hexagonal AgNiO2 (space group P6_3/mmc) by vdW-DF → magnetic moment 0.93 μB per formula unit
Mg16Sn16BiAs16P15 (space group C2) by HSEsol → total magnetic moment 0.00 μB/formula unit
Co2AgCu2 (space group C2/m) by DFT-PBEsol (remark: another spin order may be lower) → magnetic moment per formula unit 3.25 μB
V3Ga2Al7 (space group I4/mmm) by DFT-r2SCAN → net moment per formula unit 0.00 μB
Tl2CdSe2 (space group P-3m1) by r2SCAN+rVV10 → total spin moment 0.00 μB per formula unit
Zr2OsCo (space group R-3m) by DFT-HSE06 (remark: not the ground state) → magnetic moment 0.00 μB/formula unit
Mg3Cd2O5 (space group P6_3/mmc) by DFT-r2SCAN → total spin moment per formula unit 0.00 μB
Pd4Pb (space group R-3m) by DFT-r2SCAN → net magnetic moment 0.00 μB per formula unit
NiPt (space group C2/m) by DFT-r2SCAN → total spin moment 1.25 μB/formula unit
Cu23Ag17 (space group P1) by DFT-r2SCAN → total magnetization 0.00 μB per formula unit
FeIrRhGe (space group F-43m) by LDA (VWN) (remark: another spin order may be lower) → magnetic moment 3.51 μB per formula unit
O3-NaTiO2 (space group R-3m) by DFT-HSE06 → total spin moment 0.00 μB/formula unit